First-principles data

SrPbHf2O6 (P4/mmm) / LDA / unit cell volume: 133.4 Å³ / number of formula units Z: 1
Mo3SSe7Ti (Pm) / r2SCAN+D3(BJ) / unit cell volume (12 atoms): 245.3 Å³
CaN2Nb (P4/nmm) / r2SCAN / unit cell volume: 118.8 Å³ / number of atoms in the cell: 8
B2O4V (C2/c) / HSE06 / unit cell volume: 222.9 Å³ / number of atoms in the cell: 28